Calculated properties

Crystal  Space group  Method  Remark  Result
MnMo3P4  #187  revPBE  another spin order may be lower  magnetic moment 0.61 μB/formula unit
MgO10V4  #2  r2SCAN+U  -  total magnetic moment 0.00 μB per formula unit
B4CrV  #47  r²SCAN  another spin order may be lower  total spin moment 1.66 μB per formula unit
Ag2F7Zn2  #227  r²SCAN  the magnetic order is undecided  total magnetic moment per formula unit 1.00 μB
AlCuFeGe  #216  GGA-PBEsol  -  magnetic moment per formula unit 0.00 μB
Eu2Pd6Cu  Fm-3m  r²SCAN  -  total spin moment 0.00 μB/formula unit
CaFeGe2Ir  #119  r²SCAN  -  magnetic moment 0.00 μB/formula unit
FeI6Zr  #163  r2SCAN+rVV10  -  total magnetic moment 0.00 μB per formula unit
RbWF6  P42/mcm  GGA-PBE  -  total spin moment 0.00 μB/formula unit
LiAgF4  C2/c  r2SCAN+rVV10  -  net moment 0.00 μB/formula unit
KSb4F13  I4/m  r2SCAN+D3  -  total magnetic moment per formula unit 0.00 μB
AsCuY2  #38  r²SCAN  -  total spin moment 0.91 μB per formula unit
AgClO2Sr2  #166  r2SCAN+rVV10  -  net moment per formula unit 0.00 μB
Bh CoPt  P-6m2  GGA-PBEsol  -  net magnetic moment 2.22 μB/formula unit
Rh3InBi2  P-6c2  rev-vdW-DF2  -  magnetic moment 0.00 μB per formula unit
Na2BiMoF8  P2/m  r2SCAN+U  -  magnetic moment per formula unit 0.00 μB